| Formula | Space group | Method | Result |
|---|---|---|---|
| triclinic C₂₀H₁₆N₆O₈S₂ | P-1, triclinic | r2SCAN+rVV10 | closest H–N contact distance 1.02 angstrom; closest C–H contact distance 1.08 angstrom; closest O–N contact distance 1.23 angstrom; closest C–O contact distance 1.26 angstrom; closest C–N contact distance 1.31 angstrom; shortest C–C distance 1.36 angstrom |
| monoclinic Cr-Co-Ni compound Cr₂Co₅Ni₄ | C2/m, monoclinic | DFT (r2SCAN) | shortest Co–Co distance 2.44 angstrom; closest Co–Ni contact distance 2.44 angstrom; shortest Ni–Ni distance 2.44 angstrom; closest Cr–Ni contact distance 2.49 angstrom |
| rhombohedral Na₂LiAcBr₆ (sodium lithium actinium bromide) | R3, rhombohedral | r2SCAN+rVV10 | closest Li–Br contact distance 2.75 angstrom; closest Na–Br contact distance 2.86 angstrom; closest Ac–Br contact distance 3.01 angstrom |
| Sr4AmTi5O15 | C2/m | r2SCAN+U | closest Ti–O contact distance 1.95 angstrom; closest Am–O contact distance 2.74 angstrom; closest Sr–O contact distance 2.75 angstrom |
| tetragonal Ti-Pd-Pt-Au compound TiPdPtAu | I-4m2, tetragonal | DFT (r2SCAN) | closest Pd–Au contact distance 2.79 angstrom; closest Ti–Pd contact distance 2.79 angstrom; closest Ti–Pt contact distance 2.79 angstrom |
| triclinic C₇H₇Cl₂CuNO | P-1, triclinic | r2SCAN+rVV10 | closest H–C contact distance 1.08 angstrom; closest C–O contact distance 1.24 angstrom; closest N–C contact distance 1.33 angstrom; closest N–Cu contact distance 1.99 angstrom; closest Cu–Cl contact distance 2.23 angstrom |
| triclinic C₁₂H₃₀Cl₂N₂NiO₆ | P-1, triclinic | r2SCAN+rVV10 | closest H–O contact distance 0.98 angstrom; closest H–C contact distance 1.09 angstrom; closest N–C contact distance 1.48 angstrom; closest H–Cl contact distance 2.03 angstrom; closest Ni–O contact distance 2.06 angstrom |
| monoclinic Ca-Ag-In compound Ca₂Ag₂In₃ | C2/m, monoclinic | DFT (r2SCAN) | closest Ag–In contact distance 2.81 angstrom; closest Ca–Ag contact distance 3.15 angstrom |